First-principles data

Cu (space group Fm-3m) | linear response in r2SCAN | λ 0.13 [expt.: electron–phonon coupling constant 0.13 (average over Fermi surface)]
rock-salt NbC (space group Fm-3m), spin-orbit: if heavy | linear response in r2SCAN | λ 1.00 [expt.: electron–phonon coupling constant 0.61]
ZrNbSi (space group Pnma) | linear response in r2SCAN | λ 0.32
trigonal ScMo$_{2}$C$_{2}$H (space group P-3m1, No. 164), spin-orbit: if heavy | linear response in r2SCAN | λ 0.74
tetragonal Ca$_{4}$In$_{2}$N (space group I4$_{1}$/amd, No. 141) | linear response in r2SCAN | λ 0.22
NiSi2 (space group Fm-3m), spin-orbit: if heavy | linear response in r2SCAN | λ 0.27